Computed values

Compound; Symmetry; Theory; Result
Na2Sc2PaSe6; No. 12; r2SCAN+rVV10; "avg. Bader charge (Na) 0.86 e; avg. Bader charge (Sc) 1.81 e; avg. Bader charge (Pa) 2.10 e; avg. Bader charge (Se) -1.24 e"
Sc3Ni2PdGa3; No. 189; r2SCAN; "avg. Bader charge (Sc) 1.55 e; avg. Bader charge (Ni) -1.22 e; avg. Bader charge (Pd) -1.10 e; avg. Bader charge (Ga) -0.37 e"
W2Ni6Ru; No. 12; r2SCAN; "avg. Bader charge (W) 0.78 e; avg. Bader charge (Ni) -0.18 e; avg. Bader charge (Ru) -0.46 e"
CsNaTcF6; No. 163; r2SCAN; "avg. Bader charge (Cs) 0.96 e; avg. Bader charge (Na) 0.91 e; avg. Bader charge (Tc) 2.41 e; avg. Bader charge (F) -0.71 e"
C4H10Cl4S2Te; No. 4; r2SCAN+rVV10; "avg. Bader charge (C) -0.14 e; avg. Bader charge (H) 0.10 e; avg. Bader charge (Te) 1.67 e; avg. Bader charge (S) 0.04 e; avg. Bader charge (Cl) -0.55 e"
BaNiC2; No. 38; r2SCAN; "avg. Bader charge (Ba) 1.34 e; avg. Bader charge (Ni) 0.22 e; avg. Bader charge (C) -0.78 e"
LaPd4S2; No. 136; r2SCAN; "avg. Bader charge (La) 1.72 e; avg. Bader charge (Pd) -0.05 e; avg. Bader charge (S) -0.76 e"
NaPb3; Pm-3m; r2SCAN; "avg. Bader charge (Na) 0.80 e; avg. Bader charge (Pb) -0.27 e"
Sr2Ag3In6; No. 189; r2SCAN; "avg. Bader charge (Sr) 1.42 e; avg. Bader charge (Ag) -0.76 e; avg. Bader charge (In) -0.09 e"
Na2NpCl5; No. 63; r2SCAN+U; "avg. Bader charge (Na) 0.89 e; avg. Bader charge (Np) 2.12 e; avg. Bader charge (Cl) -0.78 e"
Li(NH3)2NH2; No. 20; r2SCAN+rVV10; "avg. Bader charge (Li) 0.89 e; avg. Bader charge (N) -1.26 e; avg. Bader charge (H) 0.36 e"
NaSrAs; No. 62; r2SCAN+rVV10; "avg. Bader charge (Na) 0.77 e; avg. Bader charge (Sr) 1.37 e; avg. Bader charge (As) -2.14 e"
Fr2Hg3Ge2S8; No. 2; r2SCAN+rVV10; "avg. Bader charge (Fr) 0.85 e; avg. Bader charge (Hg) 0.54 e; avg. Bader charge (Ge) 1.43 e; avg. Bader charge (S) -0.77 e"
CaFe2O4; No. 63; r2SCAN+U; "avg. Bader charge (Ca) 1.57 e; avg. Bader charge (Fe) 1.88 e; avg. Bader charge (O) -1.33 e"
SrCu2Al; No. 194; r2SCAN; "avg. Bader charge (Sr) 1.35 e; avg. Bader charge (Cu) -1.21 e; avg. Bader charge (Al) 1.07 e"
CaSc5Bi6; No. 12; r2SCAN+rVV10; "avg. Bader charge (Ca) 1.36 e; avg. Bader charge (Sc) 1.55 e; avg. Bader charge (Bi) -1.52 e"
Y2NiPd; No. 11; r2SCAN; "avg. Bader charge (Y) 1.56 e; avg. Bader charge (Ni) -1.53 e; avg. Bader charge (Pd) -1.60 e"
SrHfV2O8; C2/m; r2SCAN; "avg. Bader charge (Sr) 1.71 e; avg. Bader charge (Hf) 2.78 e; avg. Bader charge (V) 2.28 e; avg. Bader charge (O) -1.13 e"
PbSnH2Cl8; No. 12; r2SCAN+rVV10; "avg. Bader charge (Pb) 1.35 e; avg. Bader charge (Sn) 2.13 e; avg. Bader charge (H) 0.40 e; avg. Bader charge (Cl) -0.54 e"
Sr2PdPtAl4; No. 38; r2SCAN; "avg. Bader charge (Sr) 1.35 e; avg. Bader charge (Pd) -3.08 e; avg. Bader charge (Pt) -3.85 e; avg. Bader charge (Al) 1.06 e"
Na2RaSi2O6; P21; r2SCAN; "avg. Bader charge (Na) 0.88 e; avg. Bader charge (Ra) 1.68 e; avg. Bader charge (Si) 3.30 e; avg. Bader charge (O) -1.67 e"
Sc4Pt9Al24; No. 2; r2SCAN; "avg. Bader charge (Sc) 1.49 e; avg. Bader charge (Pt) -4.72 e; avg. Bader charge (Al) 1.52 e"
MnIrAl2; No. 139; r2SCAN; "avg. Bader charge (Mn) 0.11 e; avg. Bader charge (Ir) -3.98 e; avg. Bader charge (Al) 1.93 e"
Pt7InSn2Bi2; No. 139; r2SCAN; "avg. Bader charge (Pt) -0.61 e; avg. Bader charge (In) 1.14 e; avg. Bader charge (Sn) 0.88 e; avg. Bader charge (Bi) 0.69 e"